r2SCAN meta-GGA predicts that the (203) surface plane of orthorhombic Nd2CuInS5 [No. 62] has a specific surface energy of 0.82 J m⁻².

r2SCAN meta-GGA gives the (10-1) surface plane of monoclinic Cd7Cr22S40 [No. 5] a specific surface energy of 0.81 J m⁻².

r2SCAN meta-GGA gives the (001) surface plane of monoclinic B8O [No. 8] (remark: may be polar) a specific surface energy of 2.64 J m⁻².

r2SCAN meta-GGA gives the (10-12) surface plane of trigonal AuZn [No. 157] (remark: perhaps lowered by a distortion) a specific surface energy of 0.90 J m⁻².

r2SCAN meta-GGA gives the (001) surface plane of orthorhombic Sr3Al2Sn2 [No. 71] (top layer Sr, then Sn) a specific surface energy of 0.40 J m⁻².

r2SCAN+rVV10 predicts that the (102) surface plane of orthorhombic Rb2CrO4 (rubidium chromate) [No. 62] (nonmagnetic calculation) has a specific surface energy of 0.38 J m⁻².

r2SCAN+rVV10 predicts that the (11-20) surface plane of rhombohedral Cd6InSb4I3 [No. 146] has a specific surface energy of 0.35 J m⁻².

r2SCAN meta-GGA predicts that the (110) surface of Cs5F4Cl [C2/m] (8.1 Å film) has a specific surface energy of 0.25 J m⁻².

r2SCAN meta-GGA predicts that the (111) surface plane of tetragonal Cr3GaN [No. 115] has a specific surface energy of 1.79 J m⁻².

r2SCAN+rVV10 predicts that the (001) surface plane of monoclinic Ag2HgSnTe2Se2 [No. 5] (top layer a half-occupied layer of Hg, then Te) has a specific surface energy of 0.37 J m⁻².

r2SCAN meta-GGA predicts that the (-241) surface plane of triclinic Ni13OsZn6Ga4 [No. 1] (nonmagnetic calculation) has a specific surface energy of 1.69 J m⁻².

r2SCAN meta-GGA gives the (211) surface of Hg2Nb2O7 [Fd-3m] (remark: may be polar) a specific surface energy of 1.06 J m⁻².

r2SCAN+rVV10 predicts that the (001) surface of Rb2CaCl4 [I4/mmm] has a specific surface energy of 0.19 J m⁻².

r2SCAN meta-GGA predicts that the (11-21) surface plane of trigonal Y3Ga3Al2SnO14 [No. 150] has a specific surface energy of 1.23 J m⁻².

r2SCAN+D3(BJ) gives the (11-20) surface plane of trigonal AgAuCuSn [No. 156] (film 6.3 angstroms in thickness) (remark: doubtful: it includes the strain energy of another functional's geometry) a specific surface energy of 1.05 J m⁻².

r2SCAN+rVV10 gives the (310) surface plane of tetragonal Nb5Ge3 a specific surface energy of 2.47 J m⁻².

r2SCAN meta-GGA gives the (301) surface of Bi12SnO20 [I23] a specific surface energy of 0.60 J m⁻².

r2SCAN meta-GGA gives the (0001) surface plane of trigonal BiRu2O6 [No. 162] a specific surface energy of 0.66 J m⁻².

PET-OMAD-S (machine-learned potential) predicts that the (100) surface plane of tetragonal Ba4Sr4Ca5 [No. 87] (film 7.4 angstroms in thickness) has a specific surface energy of 0.31 J m⁻².

r2SCAN+rVV10 predicts that the (0001) surface plane of hexagonal TlBiSe2 (thallium bismuth selenide) [No. 194] has a specific surface energy of 0.33 J m⁻².

r2SCAN meta-GGA gives the (101) surface plane of tetragonal KLi2BN2 [No. 139] a specific surface energy of 0.52 J m⁻².

GGA-PBEsol predicts that the (100) surface plane of tetragonal RuIrO4 [No. 109] (film 9.5 angstroms in thickness) has a specific surface energy of 1.60 J m⁻².

r2SCAN meta-GGA predicts that the (100) surface plane of tetragonal La2ScGe2 [No. 127] (film 14.9 angstroms in thickness) has a specific surface energy of 1.28 J m⁻².

r2SCAN meta-GGA predicts that the (11-20) surface of Li2Ta4O11 [R-3c] has a specific surface energy of 1.11 J m⁻².

r2SCAN meta-GGA gives the (10-14) surface plane of rhombohedral Co10Ge3O16 [No. 166] a specific surface energy of 1.05 J m⁻².

r2SCAN meta-GGA predicts that the (211) surface plane of orthorhombic Ba2C3 [No. 58] has a specific surface energy of 0.58 J m⁻².

OFR2 predicts that the (100) surface plane of tetragonal SrNi2Ga2 [No. 129] (film 4.2 angstroms in thickness) (remark: doubtful: it includes the strain energy of another functional's geometry) has a specific surface energy of 0.98 J m⁻².

r2SCAN meta-GGA gives the (001) surface plane of monoclinic NaVO2(SeO4)·H2O [No. 14] a specific surface energy of 0.24 J m⁻².

HSE06 hybrid DFT gives the (010) surface plane of monoclinic Al5As3Sb2 [No. 8] (film 8.3 angstroms in thickness) a specific surface energy of 0.68 J m⁻².

r2SCAN meta-GGA gives the (10-1) surface plane of triclinic Pb3CrO6 [No. 2] (nonmagnetic calculation) a specific surface energy of 0.22 J m⁻².

HSE06 hybrid DFT predicts that the (101) surface plane of tetragonal Ti3Ru2Pt [No. 123] (film 5.9 angstroms in thickness) (remark: doubtful: it includes the strain energy of another functional's geometry) has a specific surface energy of 2.57 J m⁻².

r2SCAN+rVV10 predicts that the (101) surface plane of orthorhombic La2NiSb [No. 62] (top layer Sb, then La) has a specific surface energy of 0.98 J m⁻².